{"compound": "Mn₂CuZn", "space_group": "P4/mmm", "method": "LDA (VWN)", "remark": "not the ground state", "magnetic moment [μB/formula unit]": 6.52}
{"compound": "La₂MgNiO₆", "space_group": "R3̄", "method": "HSE", "magnetic moment [μB/formula unit]": 0.00}
{"compound": "Ag₆PtF₁₂", "space_group": "R3̄", "method": "r²SCAN", "magnetic moment [μB/formula unit]": 2.00}
{"compound": "VPd3", "space_group": "Pm-3m", "method": "r²SCAN", "magnetic moment [μB/formula unit]": 0.00}
{"compound": "Ba₂TiSiO₆", "space_group": "R3̄m", "method": "r²SCAN", "magnetic moment [μB/formula unit]": 0.00}
{"compound": "CuZnSn₂O₆", "space_group": "R3", "method": "GGA-PBEsol", "remark": "another spin order may be lower", "magnetic moment [μB/formula unit]": 1.0}
{"compound": "Zr₃Pt₄Sb₄", "space_group": "I4̄2m", "method": "r²SCAN", "magnetic moment [μB/formula unit]": 0.00}
{"compound": "Mg₅SeS₄", "space_group": "I4/mmm", "method": "HSE", "magnetic moment [μB/formula unit]": 0.00}
{"compound": "MgPd₂Sb", "space_group": "Fm3̄m", "method": "r²SCAN", "magnetic moment [μB/formula unit]": 0.00}
{"compound": "CrAlGe", "space_group": "F222", "method": "r²SCAN", "magnetic moment [μB/formula unit]": 0.53}
{"compound": "MnGaTe₂I", "space_group": "P2/m", "method": "mBJ", "magnetic moment [μB/formula unit]": 0.00}
{"compound": "chalcopyrite CaGeN₂", "method": "r2SCANh", "magnetic moment [μB/formula unit]": 0.00}